First-principles data

Ti15TaS32 (space group R-3m, No. 166)
functional: r²SCAN
total magnetic moment per atom: 0.00 μB per atom